Calculated properties

* IrZrB4 (space group #55), Mössbauer hyperfine parameters of 193Ir: r2SCAN meta-GGA isomer shift at Ir nuclei with respect to a metallic Ir absorber -0.31 mm/s
* Y6IrZn5 (space group Cmmm), 193Ir Mössbauer spectrum: r2SCAN meta-GGA isomer shift at Ir nuclei with respect to a metallic Ir absorber 1.78 mm/s
* Al3IrNi2Sc3 (space group #189), Mössbauer hyperfine parameters of 193Ir: r2SCAN meta-GGA isomer shift at Ir nuclei with respect to a metallic Ir absorber 1.64 mm/s
* PtIr2Ti (space group #123), Mössbauer hyperfine parameters of 193Ir: r2SCAN meta-GGA isomer shift at Ir nuclei with respect to a metallic Ir absorber 0.45 mm/s
* IrScSi3 (space group #107), Mössbauer hyperfine parameters of 193Ir: r2SCAN meta-GGA isomer shift at Ir nuclei with respect to a metallic Ir absorber 0.96 mm/s
* HfZrFeIr (space group F-43m), 193Ir Mössbauer spectrum: r2SCAN meta-GGA isomer shift at Ir nuclei with respect to a metallic Ir absorber 2.12 mm/s, Ir quadrupole splitting 0.00 mm/s
* Al4IrGd2Ge2 (space group #139), Mössbauer hyperfine parameters of 193Ir: r2SCAN meta-GGA isomer shift at Ir nuclei with respect to a metallic Ir absorber 0.89 mm/s
* Ir3ScB (space group #221), Mössbauer hyperfine parameters of 193Ir: r2SCAN meta-GGA isomer shift at Ir nuclei with respect to a metallic Ir absorber -0.42 mm/s
* GaCu2IrSc4 (space group #166), Mössbauer hyperfine parameters of 193Ir: r2SCAN meta-GGA isomer shift at Ir nuclei with respect to a metallic Ir absorber 2.25 mm/s
* IrCa4 (space group #141), Mössbauer hyperfine parameters of 193Ir: r2SCAN meta-GGA isomer shift at Ir nuclei with respect to a metallic Ir absorber 2.46 mm/s
* In2Ir4Mg2B (space group #139), Mössbauer hyperfine parameters of 193Ir: r2SCAN meta-GGA isomer shift at Ir nuclei with respect to a metallic Ir absorber -0.52 mm/s
* SnIn2PtIr2Y3 (space group #38), Mössbauer hyperfine parameters of 193Ir: r2SCAN meta-GGA isomer shift at Ir nuclei with respect to a metallic Ir absorber 1.05 mm/s
* Ir4YSi2 (space group #136), Mössbauer hyperfine parameters of 193Ir: r2SCAN meta-GGA isomer shift at Ir nuclei with respect to a metallic Ir absorber -0.12 mm/s
* IrRhTaTi (space group #119), Mössbauer hyperfine parameters of 193Ir: r2SCAN meta-GGA isomer shift at Ir nuclei with respect to a metallic Ir absorber 1.45 mm/s
* IrYO5 (space group #15), Mössbauer hyperfine parameters of 193Ir: r2SCAN meta-GGA isomer shift at Ir nuclei with respect to a metallic Ir absorber 1.65 mm/s
* Ga3IrLa2 (space group #69), Mössbauer hyperfine parameters of 193Ir: r2SCAN meta-GGA isomer shift at Ir nuclei with respect to a metallic Ir absorber 1.02 mm/s
* Ir6Ta7 (space group #166), Mössbauer hyperfine parameters of 193Ir: r2SCAN meta-GGA isomer shift at Ir nuclei with respect to a metallic Ir absorber 1.23 mm/s
* Ir2Te3 (space group #60), Mössbauer hyperfine parameters of 193Ir: r2SCAN meta-GGA isomer shift at Ir nuclei with respect to a metallic Ir absorber -0.66 mm/s